triclinic C18H26CuN4O4 (space group P-1) by r2SCAN+rVV10 → N_v at 300 K 6.8e+20 cm^-3, splitting between the top valence band and the next same-spin band 0.28 eV, absolute energy difference between the majority- and minority-spin VBMs 0.32 eV
monoclinic MoCoRbCl6 (space group C2) by r2SCAN+U+rVV10 → N_v at 300 K 9.3e+19 cm^-3, splitting between the top valence band and the next same-spin band 0.08 eV, absolute energy difference between the majority- and minority-spin VBMs 0.62 eV